Calculated properties

According to DFT-LDA, theta-Al2O3 [No. 12] has a unit cell volume of 184.4 Å³, a number of atoms in the cell of 20 and a volume per atom of 9.218 Å³. According to N12, ordered In0.25Ga0.25Al0.5N [No. 111] has a volume of the unit cell of 92.49 Å³ and a number of atoms in the cell of 8. According to r2SCAN meta-GGA, Al3Ni4W2Ge3 [No. 139] has a volume of the unit cell (24 atoms) of 313.9 Å³ and a volume per atom of 13.08 Å³. At the DFT (PBE) level, Co4MnLa [No. 65] shows a unit cell volume of 183.0 Å³ and a number of formula units Z of 2. According to optB86b-vdW, ZnP2 [No. 194] has a volume of the conventional unit cell of 95.94 Å³ and a number of formula units Z of 2. At the SOGGA11 level, CaRuCuSi2 [I-4m2] shows a unit-cell volume (Z = 2) of 172.6 Å³. At the r²SCAN+D3(BJ)-ATM level, Ta2ScYO8 [No. 3] shows a volume of the unit cell of 144.8 Å³, a number of formula units Z of 1 and a volume per atom of 12.07 Å³. According to r²SCAN+rVV10, WMn2O6 [No. 163] has a cell volume V (Z = 2) of 190.3 Å³. At the optB86b-vdW level, ordered W0.5Mo0.5STe [No. 156] shows a unit cell volume (6 atoms) of 128.8 Å³. According to r2SCAN meta-GGA, Cd2Rh5SiB2 [No. 26] has a unit cell volume (20 atoms) of 264.8 Å³. At the r2SCAN meta-GGA level, Ca2ScNbO6 [P21/c] shows a unit-cell volume of 243.6 Å³ and a number of atoms in the cell of 20. At the rev-vdW-DF2 level, SbB2N3 [No. 12] shows a unit cell volume (Z = 4) of 298.8 Å³ and a volume per atom of 12.45 Å³. At the r2SCAN meta-GGA level, Ir3CoK4S8 [No. 166] shows a cell volume (hexagonal axes, 48 atoms) of 941.3 Å³. At the r2SCAN meta-GGA level, Al2B3P4As [No. 160] shows a cell volume (hexagonal axes, 30 atoms) of 464.4 Å³. At the DFT (PBEsol) level, CuSe [No. 131] shows a volume of the unit cell of 81.74 Å³, a number of atoms in the cell of 4 and a volume per atom of 20.44 Å³. At the DFT (PBEsol) level, CSi3 [No. 115] shows a cell volume V of 58.31 Å³ and a number of atoms in the cell of 4. According to r2SCAN meta-GGA, Tb4TeS3 [P63/mmc] has a unit cell volume of 369.8 Å³ and a number of formula units Z of 2. According to r2SCAN meta-GGA, SrCl2 [No. 58] has a unit-cell volume of 196.7 Å³ and a number of formula units Z of 2. At the DFT (PBEsol) level, Cu2GeSeTe2 [No. 36] shows a conventional cell volume (Z = 4) of 587.2 Å³. At the DFT (PBEsol) level, PbTl2HgBr4 [No. 12] shows a unit cell volume (Z = 2) of 516.0 Å³. According to DFT (PBEsol), LuPt [Cmcm] has a cell volume (Z = 4) of 162.2 Å³. At the r2SCAN meta-GGA level, CuCaOS [No. 186] shows a unit cell volume (Z = 2) of 132.3 Å³ and a volume per atom of 16.54 Å³. According to GFN1-xTB (tight binding), Al2GaP2As [No. 8] has a unit cell volume of 524.1 Å³ and a number of atoms in the cell of 24. According to MACE-MPA-0 (machine-learned potential), Ag6MgO4 [P63mc] has a volume of the unit cell of 319.3 Å³, a number of atoms in the cell of 22 and a volume per atom of 14.51 Å³. At the r2SCAN meta-GGA level, ZnCd5SSe5 [No. 146] shows a unit-cell volume (hexagonal axes, 36 atoms) of 977.7 Å³ and a volume per atom of 27.16 Å³. According to PET-OMAD-S+D3(BJ) (machine-learned potential), Zr3S5Se [No. 156] has a volume of the unit cell (9 atoms) of 186.9 Å³. At the DFT (PBEsol) level, In6N5P [No. 156] shows a volume of the unit cell (12 atoms) of 202.6 Å³. According to r2SCAN meta-GGA, Al3In3Sb4As2 [No. 156] has a unit cell volume (12 atoms) of 359.9 Å³. According to r2SCAN meta-GGA, Sc4ZnN3 [No. 194] has a cell volume V of 217.3 Å³ and a number of atoms in the cell of 16. According to MACE-MPA-0 (machine-learned potential), Cd3ZnO4 [No. 221] has a unit cell volume of 102.8 Å³, a number of formula units Z of 1 and a volume per atom of 12.85 Å³. At the HSE06 hybrid DFT level, perovskite ScYO3 shows a cell volume V (20 atoms) of 244.0 Å³. At the HSE06 hybrid DFT level, Ca6SiGeO2 [Imm2] shows a volume of the unit cell (20 atoms) of 418.3 Å³ and a volume per atom of 20.92 Å³.